Compound, Space group, Theory, Result
Ag2 La1 Sb4 Y1, "P4mm, no. 99", r2SCAN+rVV10, 5d-projected local density of states at the Fermi level per eV per lanthanum atom 0.16; 4f-projected local density of states at the Fermi level per eV per lanthanum atom 0.062; 4d-projected local density of states at the Fermi level per eV per yttrium atom 0.15; 4d-projected local density of states at the Fermi level per eV per silver atom 0.043; 5s-projected local density of states at the Fermi level per eV per antimony atom 0.021; 5p-projected local density of states at the Fermi level per eV per antimony atom 0.26
Mo1 Nb6 Ta1, "Cmmm, no. 65", DFT (r2SCAN), 5d-projected local density of states at the Fermi level per eV per tantalum atom 1.15; 4d-projected local density of states at the Fermi level per eV per niobium atom 1.03; 4d-projected local density of states at the Fermi level per eV per molybdenum atom 0.70
Ag2 N1 Sr6, "P21/c, no. 14", DFT (r2SCAN), 4d-projected local density of states at the Fermi level per eV per strontium atom 0.58; 4d-projected local density of states at the Fermi level per eV per silver atom 0.021; 2p-projected local density of states at the Fermi level per eV per nitrogen atom 0.14
Ge13 P1 Rh1 Si17, "Pm, no. 6", DFT (r2SCAN), 4d-projected local density of states at the Fermi level per eV per rhodium atom 0.36; 4s-projected local density of states at the Fermi level per eV per germanium atom 0.003; 4p-projected local density of states at the Fermi level per eV per germanium atom 0.013; 3p-projected local density of states at the Fermi level per eV per silicon atom 0.023; 3p-projected local density of states at the Fermi level per eV per phosphorus atom 0.33
Al1 Pb3 Zr5, "P63/mcm, no. 193", DFT (r2SCAN), 4d-projected local density of states at the Fermi level per eV per zirconium atom 0.93; 3p-projected local density of states at the Fermi level per eV per aluminum atom 0.33; 6s-projected local density of states at the Fermi level per eV per lead atom 0.009; 6p-projected local density of states at the Fermi level per eV per lead atom 0.14
Fe2 Ir6 Rh1, "P-1, no. 2", DFT (r2SCAN), 3d-projected local density of states at the Fermi level per eV per iron atom 0.65; 4d-projected local density of states at the Fermi level per eV per rhodium atom 0.72; 5d-projected local density of states at the Fermi level per eV per iridium atom 0.93
Ag3 Ca1 In2, "C2/m, no. 12", DFT (r2SCAN), 3d-projected local density of states at the Fermi level per eV per calcium atom 0.39; 4d-projected local density of states at the Fermi level per eV per silver atom 0.048; 5s-projected local density of states at the Fermi level per eV per indium atom 0.060; 5p-projected local density of states at the Fermi level per eV per indium atom 0.55
In4 Ir1 Pd1 Sc2, "Amm2, no. 38", DFT (r2SCAN), 3d-projected local density of states at the Fermi level per eV per scandium atom 0.84; 5d-projected local density of states at the Fermi level per eV per iridium atom 0.36; 4d-projected local density of states at the Fermi level per eV per palladium atom 0.15; 5s-projected local density of states at the Fermi level per eV per indium atom 0.034; 5p-projected local density of states at the Fermi level per eV per indium atom 0.36
In3 Rh1 Sc3 Si2, "P-62m, no. 189", DFT (r2SCAN), 3d-projected local density of states at the Fermi level per eV per scandium atom 0.58; 4d-projected local density of states at the Fermi level per eV per rhodium atom 0.22; 5s-projected local density of states at the Fermi level per eV per indium atom 0.012; 5p-projected local density of states at the Fermi level per eV per indium atom 0.14; 3p-projected local density of states at the Fermi level per eV per silicon atom 0.067
Ga2 Pd1 Yb1, "Cmcm, no. 63", DFT (r2SCAN), 5d-projected local density of states at the Fermi level per eV per ytterbium atom 0.51; 4f-projected local density of states at the Fermi level per eV per ytterbium atom 1.72; 4d-projected local density of states at the Fermi level per eV per palladium atom 0.22; 4s-projected local density of states at the Fermi level per eV per gallium atom 0.054; 4p-projected local density of states at the Fermi level per eV per gallium atom 0.49
Cr1 S6 Ta3, "P6322, no. 182", DFT (r2SCAN), 3d-projected local density of states at the Fermi level per eV per chromium atom 0.51; 5d-projected local density of states at the Fermi level per eV per tantalum atom 0.23; 3p-projected local density of states at the Fermi level per eV per sulfur atom 0.054
Al1 V2 Zn1, "P4/mmm, no. 123", DFT (r2SCAN), 3d-projected local density of states at the Fermi level per eV per vanadium atom 0.48; 3d-projected local density of states at the Fermi level per eV per zinc atom 0.008; 3p-projected local density of states at the Fermi level per eV per aluminum atom 0.13
Au7 Mg12 Sr2, "P-6, no. 174", DFT (r2SCAN), 4d-projected local density of states at the Fermi level per eV per strontium atom 0.84; 5d-projected local density of states at the Fermi level per eV per gold atom 0.044
Al2 Nb1 Ni9, "P4/mmm, no. 123", DFT (r2SCAN), 4d-projected local density of states at the Fermi level per eV per niobium atom 0.14; 3d-projected local density of states at the Fermi level per eV per nickel atom 0.55; 3p-projected local density of states at the Fermi level per eV per aluminum atom 0.083
Mn3 Ni1 Rh4, "Pmmm, no. 47", DFT (r2SCAN), 3d-projected local density of states at the Fermi level per eV per manganese atom 0.52; 3d-projected local density of states at the Fermi level per eV per nickel atom 0.78; 4d-projected local density of states at the Fermi level per eV per rhodium atom 0.91
ZrTaGa, Fmmm, DFT (r2SCAN), 4d-projected local density of states at the Fermi level per eV per zirconium atom 0.41; 5d-projected local density of states at the Fermi level per eV per tantalum atom 0.59; 4s-projected local density of states at the Fermi level per eV per gallium atom 0.005; 4p-projected local density of states at the Fermi level per eV per gallium atom 0.14